- GaInTeO6 (space group #150), partner: Ag(001): r2SCAN+rVV10 work of adhesion to Ag(001) (r2SCAN+rVV10) 1.65 J/m², r2SCAN+rVV10 wetting ratio with Ag(001) 0.65, interface energy with Ag(001) (r2SCAN+rVV10) 1.47 J/m²